monoclinic MgPt₂Si₂ (C2/m)
functional: r2SCAN
principal component of the electric field gradient at the magnesium site: -2.84 ×10²¹ V/m²
asymmetry parameter η of the Mg EFG tensor: 0.28
Mg NQCC (absolute value): 13.7 MHz
Mg NQR frequency ν_NQR (highest line): 4.04 MHz
principal component of the electric field gradient at the silicon site: 2.48 ×10²¹ V/m²

cubic Sr₄YTi₃O₁₂ (Im3̄m)
functional: HSE06
max. abs. magnetic moment per O atom (within atomic spheres): 0.12 μB

Cm2GeMoO8 (I-4)
functional: r2SCAN
convex hull distance ΔE_hull: 0.0 meV atom⁻¹
cohesive energy (E_coh): 6.09 eV per atom
mass per unit volume: 8.54 g/cc
total magnetization: 0.00 μB per formula unit
SOC-corrected formation energy: -2.759 eV per atom

monoclinic Li₄InTcO₆ (C2)
functional: r2SCAN
cell volume per atom: 9.7 Å³/atom